Simulation summary

[r2SCAN] monoclinic LuSbO4 [P2/c, monoclinic]: cell volume V (12 atoms) = 149.2 Å³, volume per atom = 12.43 Å³